| formula | symmetry | system | functional | remark | E_f [eV atom⁻¹] | expt. |
|---|---|---|---|---|---|---|
| tantalum oxydichloride | C2/m | - | r2SCAN+rVV10 | - | -2.16 | TaOCl2 (phase not stated): formation enthalpy = -188 kcal/mol (298 K) |
| In4N3Sb | Pm | - | GAM | - | 0.51 | - |
| AuInSb2 | Pmm2 | - | DFT (PBEsol) | - | 0.08 | - |
| Pt2Cu3Au3 | Pm | Pm order with 43% unlike pairs | DFT-LDA | doubtful: it includes the strain energy of another functional's geometry | 0.03 | - |
| lanthanum yttrium sulfide | P21/m | - | PET-OMAD-S (machine-learned potential) | - | -2.05 | - |
| Th3In2C | Cmmm | - | r2SCAN meta-GGA | - | -0.42 | - |
| TiTa2Al2 | P4/mbm | - | r2SCAN meta-GGA | - | -0.25 | - |
| trichromium dicarbide | Cmcm | - | AM05 | doubtful: it includes the strain energy of another functional's geometry | -0.14 | Cr3C2 (orthorhombic, Pnma): formation enthalpy = -88.8 kJ/mol, or -0.184 eV/atom (298 K) |